Computed values

At the r2SCAN meta-GGA level, LiGdO2 (space group Pnma) (300 K) shows a median heat-carrier MFP of 39 nm, a median speed of heat-carrying phonons of 2.8 km/s and a median relaxation time of heat-carrying phonons of 12 ps.
At the r2SCAN+rVV10 level, KCuTe (space group P63/mmc) (300 K) shows a median heat-carrier MFP of 24 nm, a median speed of heat-carrying phonons of 2.2 km/s and a median relaxation time of heat-carrying phonons of 9.9 ps.
At the r2SCAN meta-GGA level, LiCaN (space group Pnma) (300 K) shows a median heat-carrier MFP of 24 nm, a median speed of heat-carrying phonons of 4.0 km/s and a median relaxation time of heat-carrying phonons of 5.5 ps.
At the r2SCAN meta-GGA level, yttria (Y2O3) (space group R-3c) (300 K) shows a median heat-carrier MFP of 91 nm, a median speed of heat-carrying phonons of 3.4 km/s and a median relaxation time of heat-carrying phonons of 22 ps.
At the r2SCAN meta-GGA level, TiMnCoGe (space group F-43m) (300 K) shows a median heat-carrier MFP of 32 nm, a median speed of heat-carrying phonons of 2.9 km/s and a median relaxation time of heat-carrying phonons of 13 ps.
According to r2SCAN meta-GGA, La3ZnAlS7 (space group P63) (at 300 K) has a median heat-carrier MFP of 34 nm, a median speed of heat-carrying phonons of 2.3 km/s and a median relaxation time of heat-carrying phonons of 12 ps.
According to r2SCAN meta-GGA, BaMgMnS3 (space group Cmcm) (300 K) has a median heat-carrier MFP of 8.8 nm, a median speed of heat-carrying phonons of 2.2 km/s and a median relaxation time of heat-carrying phonons of 4.0 ps.
According to r2SCAN+U, NiGa2TeO6 (space group C2/c) (300 K) has a median heat-carrier MFP of 54 nm, a median speed of heat-carrying phonons of 2.8 km/s and a median relaxation time of heat-carrying phonons of 16 ps.
According to r2SCAN meta-GGA, lanthanum calcium borate (CaLa2B10O19) (space group C2) (300 K) has a median heat-carrier MFP of 44 nm, a median speed of heat-carrying phonons of 3.5 km/s and a median relaxation time of heat-carrying phonons of 9.8 ps.
According to r2SCAN+U, Ca2NiPtO6 (space group P21/c) (600 K) has a median heat-carrier MFP of 10 nm, a median speed of heat-carrying phonons of 2.9 km/s and a median relaxation time of heat-carrying phonons of 3.0 ps.
According to r2SCAN meta-GGA, lead(II) arsenite (PbAs2O4) (space group P21/c) (600 K) has a median heat-carrier MFP of 6.2 nm, a median speed of heat-carrying phonons of 1.4 km/s and a median relaxation time of heat-carrying phonons of 4.9 ps.
At the r2SCAN+rVV10 level, ordered Mg0.2Cd0.8Se (space group I-4) (300 K) shows a median heat-carrier MFP of 190 nm, a median speed of heat-carrying phonons of 2.0 km/s and a median relaxation time of heat-carrying phonons of 79 ps.
According to r2SCAN+U, MnIn2F8 (space group C2/m) (300 K) has a median heat-carrier MFP of 7.8 nm, a median speed of heat-carrying phonons of 2.4 km/s and a median relaxation time of heat-carrying phonons of 3.0 ps.
According to r2SCAN+U, ilmenite-type MnVO3 (space group P-1) (600 K) has a median heat-carrier MFP of 15 nm, a median speed of heat-carrying phonons of 3.7 km/s and a median relaxation time of heat-carrying phonons of 3.3 ps.
According to r2SCAN+rVV10, RbCuThS3 (space group Cmcm) (300 K) has a median heat-carrier MFP of 17 nm, a median speed of heat-carrying phonons of 1.8 km/s and a median relaxation time of heat-carrying phonons of 10 ps.
At the r2SCAN meta-GGA level, beryllium selenide (BeSe) (space group P42/mnm) (300 K) shows a median heat-carrier MFP of 91 nm, a median speed of heat-carrying phonons of 2.8 km/s and a median relaxation time of heat-carrying phonons of 29 ps.
According to r2SCAN meta-GGA, Ti2FeNiSb2 (space group R3m) (at 300 K) has a median heat-carrier MFP of 89 nm, a median speed of heat-carrying phonons of 3.1 km/s and a median relaxation time of heat-carrying phonons of 25 ps.
At the r2SCAN+rVV10 level, Sr2GeSe2S2 (space group Ama2) (300 K) shows a median heat-carrier MFP of 22 nm, a median speed of heat-carrying phonons of 2.1 km/s and a median relaxation time of heat-carrying phonons of 9.7 ps.
According to r2SCAN meta-GGA, Mg2ZnO3 (space group Cmc21) (300 K) has a median heat-carrier MFP of 110 nm, a median speed of heat-carrying phonons of 3.5 km/s and a median relaxation time of heat-carrying phonons of 29 ps.
At the r2SCAN+rVV10 level, KNiPS4 (space group P42/mnm) (300 K) shows a median heat-carrier MFP of 5.5 nm, a median speed of heat-carrying phonons of 2.6 km/s and a median relaxation time of heat-carrying phonons of 1.7 ps.
According to r2SCAN+U, GaMoO4 (space group I41md) (300 K) has a median heat-carrier MFP of 40 nm, a median speed of heat-carrying phonons of 3.7 km/s and a median relaxation time of heat-carrying phonons of 9.3 ps.
According to r2SCAN+U, GeV2O6 (space group P-1) (300 K) has a median heat-carrier MFP of 35 nm, a median speed of heat-carrying phonons of 4.2 km/s and a median relaxation time of heat-carrying phonons of 7.4 ps.
According to r2SCAN meta-GGA, zircon-type thulium vanadate (600 K) has a median heat-carrier MFP of 13 nm, a median speed of heat-carrying phonons of 2.9 km/s and a median relaxation time of heat-carrying phonons of 4.0 ps.
At the r2SCAN meta-GGA level, zinc silicate-II (600 K) shows a median heat-carrier MFP of 33 nm, a median speed of heat-carrying phonons of 2.9 km/s and a median relaxation time of heat-carrying phonons of 9.9 ps.
According to r2SCAN+U, potassium tetrafluoromanganate(III) (KMnF4) (space group P21/c) (300 K) has a median heat-carrier MFP of 2.8 nm, a median speed of heat-carrying phonons of 2.2 km/s and a median relaxation time of heat-carrying phonons of 1.2 ps.
At the r2SCAN meta-GGA level, Ba2ErSbO6 (space group Fm-3m) (600 K) shows a median heat-carrier MFP of 4.3 nm, a median speed of heat-carrying phonons of 2.8 km/s and a median relaxation time of heat-carrying phonons of 2.1 ps.
According to r2SCAN meta-GGA, rhombohedral tricalcium silicate (600 K) has a median heat-carrier MFP of 4.4 nm, a median speed of heat-carrying phonons of 3.7 km/s and a median relaxation time of heat-carrying phonons of 1.1 ps.
At the r2SCAN meta-GGA level, NaSi (space group C2/c) (at 300 K) shows a median heat-carrier MFP of 6.5 nm, a median speed of heat-carrying phonons of 2.4 km/s and a median relaxation time of heat-carrying phonons of 2.4 ps.
According to r2SCAN+U, MnGeO4 (space group Cmmm) (600 K) has a median heat-carrier MFP of 25 nm, a median speed of heat-carrying phonons of 4.7 km/s and a median relaxation time of heat-carrying phonons of 4.8 ps.
At the r2SCAN meta-GGA level, La2GeS5 (space group P21/c) (at 600 K) shows a median heat-carrier MFP of 18 nm, a median speed of heat-carrying phonons of 2.4 km/s and a median relaxation time of heat-carrying phonons of 5.8 ps.
According to r2SCAN+rVV10, Sr3Te2Se (space group Immm) (600 K) has a median heat-carrier MFP of 15 nm, a median speed of heat-carrying phonons of 1.9 km/s and a median relaxation time of heat-carrying phonons of 7.3 ps.
According to r2SCAN meta-GGA, ZnZrNb2O8 (space group P2) (600 K) has a median heat-carrier MFP of 5.1 nm, a median speed of heat-carrying phonons of 2.8 km/s and a median relaxation time of heat-carrying phonons of 1.7 ps.